Computed values

[DFT-r2SCAN] ErCu4P2 [P4_2/mnm] (remark: 4f moments left out): magnetic moment = 0.00 μB per atom
[DFT-HSE06] diamond-cubic germanium, phosphorus-vacancy complex: binding energy (positive if they attract) (Fermi level at the valence band's top) = 0.64 eV, binding energy (positive if they attract) (Fermi level at mid-gap) = 0.99 eV, binding energy (positive if they attract) (Fermi level at the conduction band's bottom) = 1.28 eV, binding energy (positive if they attract) (between neutral defects) = 1.39 eV
[DFT-HSE06] NaNi2S3 [P-3m1]: calculated least direct gap = 1.21 eV, calculated band gap with spin-orbit coupling = 0.96 eV
[r²SCAN+rVV10] β-thallium indium sulfide: nearest neighbours (In–S) = 2.45 Å, nearest neighbours (Tl–S) = 3.19 Å
[r²SCAN+rVV10] CuAs2Se [P3m1]: interband ε2 (0.5 eV) = 35, interband ε2 (0.75 eV) = 19, interband ε2 (1 eV) = 5.1, interband ε2 (1.25 eV) = 4.6, interband ε2 (1.5 eV) = 6.6, interband ε2 (2 eV) = 10
[r²SCAN with spin–orbit coupling] IrSiS [P2_1/c] (remark: The undoped crystal's own electrons and holes change the coefficient by 10 μV/K or more up to 10¹⁸ per cm³ at 900 K, and the second set's often at heavier doping and lower temperature too. Those values hang on the gap, and on giving electrons and holes the same relaxation time. r2SCAN usually makes a gap too narrow. HSE06 gives these bands a gap of 1.75 eV): undoped conductivity over relaxation time (600 K) = 6.9e-05 ×10¹⁸ per Ω m s, undoped conductivity over relaxation time (900 K) = 0.0073 ×10¹⁸ per Ω m s
[r²SCAN+rVV10] YIn2GaS6 [C2/c]: volume = 24.4 Å³ per atom
[DFT-r2SCAN] HfSi on Ga2AsP(001): interface energy = 0.873 J/m²
[DFT-HSE06] SbAsTe3 [Pnma]: calculated band gap = 0.72 eV
[r²SCAN+U+rVV10] CuS4O13 [P-1]: formation energy = -1.25 eV per atom
[DFT-r2SCAN] Ba2CoPdN [P4/mmm]: largest spin moment within a sphere = 1.40 μB
[r²SCAN+rVV10] AgIrBr6 [C2/m]: resistivity times mean free path along worst axis = 265 ×10⁻¹⁶ Ω m²
[r²SCAN+rVV10 with HSE06 band edges] SnSb2Te4(0001)/TlCl(110) heterointerface: valence offset (film less substrate) = 1.09 eV, conduction offset (film less substrate) = -0.96 eV
[DFT-r2SCAN] VAuGa [P4/nmm]: log moment slope with log volume = 4.51, hydrostatic bulk modulus = 116 GPa
[r²SCAN+rVV10] Be2H3BO5 [P1], 2D sheet, 1 ML (remark: doubtful): surface ionization energy = 4.58 eV
[DFT-HSE06] Sr3Ag2Fe2O5S2 [I4/mmm]: calculated least direct gap = 2.52 eV
[r²SCAN+rVV10] IrSe2F [R3m], 193Ir Mössbauer spectroscopy: isomer shift against Ir metal (Ir) = -0.29 mm/s
[DFT-r2SCAN] Sr2MgPt2Al [Ibam]: mean Bader charge (Sr) = 1.31 e, mean Bader charge (Mg) = 1.50 e, mean Bader charge (Pt) = -2.92 e, mean Bader charge (Al) = 1.73 e
[r²SCAN with HSE06 band edges] K4(H2P2O7)2·H2O [C2/c], hydrogen vacancy, 8f site at (0.09, 0.3, 0.65), most favorable growth conditions for the defect (remark: further charges may be stable): formation energy with Fermi level at valence band top (charge 0) = 1.77 eV, formation energy with Fermi level at valence band top (charge -1) = 3.61 eV
[DFT-r2SCAN] La5Mg [C2/m]: volume = 36.2 Å³ per atom
[DFT-r2SCAN] RbCoRhSe3 [P2_1/m]: largest spin moment within a sphere = 2.18 μB
[DFT-r2SCAN] ScPtAuIn [F-43m]: nearest neighbours (Pt–In) = 2.88 Å, nearest neighbours (Sc–Au) = 2.88 Å, nearest neighbours (Sc–Pt) = 2.88 Å
[r²SCAN+rVV10] Cs3NpO2Cl4 (11-1) surface [C2/c], top layer Cs2Cl, then 2 Cl: filled surface states above valence top = 0.10 eV, tensile surface stress averaged over directions = 0.0 N/m
[r²SCAN+rVV10] As2TeSe2 (100) surface [C2/m]: surface energy = 0.21 J/m²